Computed values

DFT-r2SCAN gives NiPt2Au [P4/mmm] an interband ε2 (0.5 eV) of 75, an interband ε2 (0.75 eV) of 65, an interband ε2 (1 eV) of 45, an interband ε2 (1.25 eV) of 34, an interband ε2 (1.5 eV) of 29 and an interband ε2 (2 eV) of 21.
DFT-r2SCAN predicts that Y2ScRu [Pnma] has a field gradient Vzz (Ru) of 5.31 ×10²¹ V/m², a field gradient's asymmetry (Ru) of 0.88, a quadrupole coupling size (Ru) of 59.1 MHz and a highest NQR line (Ru) of 15.9 MHz.
r2SCAN+rVV10 gives C14H20CaO2 [Fdd2] a mean Bader basin volume (Ca) of 12.9 Å³, a mean Bader basin volume (H) of 6.7 Å³, a mean Bader basin volume (C) of 10.8 Å³ and a mean Bader basin volume (O) of 13.0 Å³.
DFT-r2SCAN predicts that AgAsS [Pnma] (remark: without LO-TO splitting) has a highest zone-center phonon of 394 cm⁻¹.
DFT-r2SCAN gives HfZrZnAl [I-4m2] a field gradient Vzz (Al) of -2.29 ×10²¹ V/m², a field gradient's asymmetry (Al) of 0.00, a quadrupole coupling size (Al) of 8.11 MHz and a highest NQR line (Al) of 2.43 MHz.
DFT-r2SCAN predicts that ordered Mg0.5Hg0.5S [P-4m2] has a largest Pockels coefficient of 8.76 pm/V, a largest n3r of 116 pm/V and a largest n3r over the permittivity along the field of 9.00 pm/V.
DFT-r2SCAN predicts that Rb4LaNp3O12 [Im-3m] has an energy above hull of 23 meV/atom, a cohesive energy of 5.66 eV/atom, a density of 6.93 g/cm³ and a formation energy with spin-orbit coupling of -2.987 eV/atom.
DFT-r2SCAN predicts that Ba2LaRh [P4/nmm] has a formation energy of -0.36 eV per atom.
DFT-r2SCAN predicts that Pt5AlGe [P4/mmm] has a permittivity at 633 nm (ε1) of -4.4 and a permittivity at 633 nm (ε2) of 34.
DD-r2SCANH predicts that RbSiH2 [C2] has a computed band gap of 4.06 eV.
r2SCAN+D3(BJ) predicts that ErSBr [Pmmn] has a formation energy of -2.39 eV per atom.
DFT-r2SCAN predicts that MoNi2Rh [I-4m2] has a field gradient Vzz (Mo) of -0.09 ×10²¹ V/m², a field gradient's asymmetry (Mo) of 0.00, a quadrupole coupling size (Mo) of 0.049 MHz, a highest NQR line (Mo) of 0.015 MHz, a field gradient Vzz (Rh) of -0.05 ×10²¹ V/m² and a field gradient's asymmetry (Rh) of 0.00.
r2SCAN+rVV10 predicts that C4N4S4Cl2 [Pbca] has a distance to the next valence band of 0.03 eV.
DFT-r2SCAN predicts that V5Ir4Pd [P4/mmm] has a states at the Fermi level per eV per atom of its element (V 3d) of 1.27, a states at the Fermi level per eV per atom of its element (Ir 5d) of 0.47 and a states at the Fermi level per eV per atom of its element (Pd 4d) of 0.16.
r2SCAN+U shifted to the HSE06 gap predicts that Li2CoSi2O6 [Fdd2] has a refractive index at long wavelengths of 1.62, an electronic permittivity of 2.61, a refractive index at 589 nm of 1.63, a birefringence at long wavelengths of 0.016, a birefringence at 589 nm of 0.018 and a Abbe number of 59.
Ziman's formula (on r2SCAN's electron-phonon coupling, with PBEsol's spin-orbit correction) gives Th3Ru2Al4 [P-6] a rise of the phonon-limited resistivity with temperature at 300 K of 0.356 % per K.
HSE06 + SOC gives free carriers (electrons) in barite-type BaSeO4 a Seebeck coefficient at 600 K (doping 1e+18 per cm³) of -499 μV/K, a Seebeck coefficient at 600 K (doping 1e+19 per cm³) of -304 μV/K and a Seebeck coefficient at 600 K (doping 1e+20 per cm³) of -129 μV/K.
DFT-r2SCAN gives Mg6RuTe2 [P-62m] a sizes of spin moments (with spin-orbit coupling, Ru) of 0.29 μB and a net spin moment (with spin-orbit coupling) of 0.14 μB per formula unit.
DFT-HSE06 gives ordered AgTlS1.5Te0.25Se0.25 [P1] a computed smallest direct gap of 0.272 eV.
r2SCAN+rVV10 predicts that C7H6FNS [P-1] has a nearest neighbours (H–N) of 1.01 Å, a nearest neighbours (C–H) of 1.08 Å, a nearest neighbours (C–N) of 1.32 Å, a nearest neighbours (C–F) of 1.35 Å, a nearest neighbours (C–C) of 1.38 Å and a nearest neighbours (C–S) of 1.68 Å.
DFT-PBEsol gives Ba8LaYN10 [P4] a volume of 20.5 Å³ per atom.
r2SCAN+U gives Mo4O11 [Pmc21] a formation energy of -1.93 eV per atom. As measured, Mo4O11 (phase not stated) has a formation enthalpy of -2807 kJ/mol.
DFT-r2SCAN predicts that amorphous Hf86Zr14 oxynitride with 6% N (remark: a learned potential made the glass) has a static dielectric constant of 20.226.
r2SCAN+U+rVV10 predicts that RuVCl6 [P31m] has a computed band gap of 0.14 eV.
r2SCAN with HSE06's shift predicts that melt-quenched amorphous As8Se86S6 (remark: a learned potential made the glass; this method failed a lab check: Tauc gap, between like materials) has a computed Tauc gap of 1.498 eV.
r2SCAN+rVV10 gives C16H11CdIN2O [P-1] an energy above hull of 195 meV/atom, a cohesive energy of 5.21 eV/atom, a density of 2.20 g/cm³ and a formation energy with spin-orbit coupling of -0.074 eV/atom.
r2SCAN+rVV10 gives MgGaAlSe4 [I-4] (300 K) a cubic forces at classical thermal displacements percent of harmonic of 18, a four phonon percent of heat carrying phonons scattering of 7 and a tunnelling percent of conductivity of 1.
DFT-r2SCAN gives Nb5Ni [Cmmm] a density of states within about 0.2 eV of the Fermi level of 0.952 states/eV per atom.
DFT-r2SCAN predicts that CoIr7 [Fm-3m] has an electrons per atom (filled shells, Co 3d) of 7.5, a band centre from the Fermi level (filled shells, Co 3d) of -2.77 eV, an electrons per atom (filled shells, Ir 5d) of 7.9 and a band centre from the Fermi level (filled shells, Ir 5d) of -3.77 eV.
r2SCAN+rVV10 predicts that the tetragonal GeO2(101)/rhombohedral CaCO3(0001) interface has a work of separation of 1.45 J/m², a shortest distance across of 1.93 Å and an interface dipole of 1.02 eV.
r2SCAN+rVV10 with HSE06 band edges gives bcc Na(110) on top of rhombohedral RbNdS2(10-14) (remark: this method failed a lab check: a barrier's change between two metals on one substrate; 4f levels left out) an electron barrier of 0.197 eV and a hole barrier of 2.88 eV.
PET-MAD-S 1.6 (machine-learned potential) gives Ta2RuAlN2 [P4/nmm] a lowest optical phonon at the zone centre (negative if imaginary) of -35.28 cm⁻¹.